DFT results

| formula | space group | functional | result |
|---|---|---|---|
| lanthanum gold oxide LaAu3O6 | C2/c | DFT (r2SCAN) | unit cell volume 1166 Å³; number of atoms in the cell 80 |
| Hf5TiRh8In2 intermetallic | P2/m | DFT-PBEsol | unit cell volume 264.5 Å³; number of formula units Z 1 |
| gold rhodium telluride AuRhTe2 | R-3m | MACE-MPA-0 (machine-learned potential) | unit cell volume (hexagonal axes, Z = 3) 328.9 Å³ |
| SnO | Pmn21 | PBE+D3(BJ) | unit cell volume 74.17 Å³; number of atoms in the cell 4 |
| rubidium mercury phosphide Rb4HgP2 | R-3m | HISS | unit cell volume (hexagonal axes) 844.1 Å³; number of formula units Z 3 |
| cesium palladium rhodium telluride CsPd3Rh3Te12 | P-31m | r2SCAN+rVV10 | unit cell volume 1015 Å³; number of formula units Z 2 |
| InGa3As2Bi2 | Amm2 | DFT-PBEsol | unit cell volume (16 atoms) 454.7 Å³ |
| niobium gold nitride Nb3AuN | Pm-3m | MACE-MPA-0 (machine-learned potential) | unit cell volume (Z = 1) 76.80 Å³; volume per atom 15.36 Å³ |
| scandium platinum gallium germanide ScPtGaGe | C2/m | DFT (r2SCAN) | unit cell volume 271.2 Å³; number of atoms in the cell 16; volume per atom 16.95 Å³ |
| copper tungsten oxide Cu2WO4 | P4/nbm | DFT (r2SCAN) | unit cell volume 185.2 Å³; number of atoms in the cell 14 |
| CrB-type NiB | - | DFT (LDA) | unit cell volume (8 atoms) 61.29 Å³ |
| MnAu intermetallic | P4/mmm | DFT (r2SCAN) | unit cell volume (2 atoms) 32.90 Å³ |
| barium strontium silicide BaSr3Si2 | Pmn21 | SCAN | unit cell volume 410.2 Å³; number of atoms in the cell 12 |
| magnesium tin cadmium sulfide Mg2SnCdS4 | C2/m | PET-MAD-S 1.6 (machine-learned potential) | unit cell volume 320.9 Å³; number of atoms in the cell 16 |
| LaY2Co4Ga2 | C2/m | DFT-PBEsol | unit cell volume (18 atoms) 314.1 Å³ |
| Nb2Os intermetallic | P-3m1 | DFT-PBEsol | unit cell volume (3 atoms) 48.24 Å³ |